Formula; Symmetry; Case; Theory; Remark; Result
Ba2Mg3H10; C2/m; electrons; r2SCAN with spin–orbit coupling; -; "thermopower at 900 K for a doping level of 1e+18 cm⁻³ -643 μV K⁻¹; thermopower at 900 K for a doping level of 1e+19 cm⁻³ -445 μV K⁻¹; thermopower at 900 K for a doping level of 1e+20 cm⁻³ -251 μV K⁻¹; thermopower at 900 K for a doping level of 1e+21 cm⁻³ -91 μV K⁻¹"
ZnIn2TeSe3; P1; holes in the valence band; HSE06 with spin–orbit coupling; -; "thermopower at 900 K for a doping level of 1e+18 cm⁻³ 614 μV K⁻¹; thermopower at 900 K for a doping level of 1e+19 cm⁻³ 418 μV K⁻¹; thermopower at 900 K for a doping level of 1e+20 cm⁻³ 236 μV K⁻¹; thermopower at 900 K for a doping level of 1e+21 cm⁻³ 107 μV K⁻¹"
SnB4O7; Pmn21; electrons; r2SCAN with spin–orbit coupling; -; "thermopower at 900 K for a doping level of 1e+18 cm⁻³ -590 μV K⁻¹; thermopower at 900 K for a doping level of 1e+19 cm⁻³ -393 μV K⁻¹; thermopower at 900 K for a doping level of 1e+20 cm⁻³ -204 μV K⁻¹; thermopower at 900 K for a doping level of 1e+21 cm⁻³ -56 μV K⁻¹"
Ca2Ga2O5; Ima2; free carriers (electrons); r2SCAN with spin–orbit coupling; -; "thermopower at 900 K for a doping level of 1e+18 cm⁻³ -496 μV K⁻¹; thermopower at 900 K for a doping level of 1e+19 cm⁻³ -301 μV K⁻¹; thermopower at 900 K for a doping level of 1e+20 cm⁻³ -127 μV K⁻¹"
Ba2LaNbO6; C2/m; holes in the valence band; r2SCAN with spin–orbit coupling; -; "thermopower at 900 K for a doping level of 1e+18 cm⁻³ 876 μV K⁻¹; thermopower at 900 K for a doping level of 1e+19 cm⁻³ 678 μV K⁻¹; thermopower at 900 K for a doping level of 1e+20 cm⁻³ 479 μV K⁻¹; thermopower at 900 K for a doping level of 1e+21 cm⁻³ 283 μV K⁻¹"
Li2SnTeO6; Pnn2; free carriers (electrons); HSE06 with spin–orbit coupling; -; "thermopower at 900 K for a doping level of 1e+18 cm⁻³ -534 μV K⁻¹; thermopower at 900 K for a doping level of 1e+19 cm⁻³ -338 μV K⁻¹; thermopower at 900 K for a doping level of 1e+20 cm⁻³ -156 μV K⁻¹"
InPS4; I-4; holes in the valence band; HSE06 with spin–orbit coupling; -; "thermopower at 900 K for a doping level of 1e+18 cm⁻³ 743 μV K⁻¹; thermopower at 900 K for a doping level of 1e+19 cm⁻³ 545 μV K⁻¹; thermopower at 900 K for a doping level of 1e+20 cm⁻³ 350 μV K⁻¹; thermopower at 900 K for a doping level of 1e+21 cm⁻³ 178 μV K⁻¹"
Ba2PdO3; Immm; free carriers (electrons); r2SCAN with spin–orbit coupling; The undoped crystal's own electrons and holes change the coefficient by 10 μV/K or more up to 10¹⁸ per cm³ at 300 K, up to 10¹⁹ at 600 K and up to 10²⁰ at 900 K, and the second set's often at heavier doping and lower temperature too. Those values hang on the gap, and on giving electrons and holes the same relaxation time. r2SCAN usually makes a gap too narrow. HSE06 gives these bands a gap of 1.70 eV; "thermopower at 900 K for a doping level of 1e+18 cm⁻³ -201 μV K⁻¹; thermopower at 900 K for a doping level of 1e+19 cm⁻³ -211 μV K⁻¹; thermopower at 900 K for a doping level of 1e+20 cm⁻³ -242 μV K⁻¹; thermopower at 900 K for a doping level of 1e+21 cm⁻³ -113 μV K⁻¹"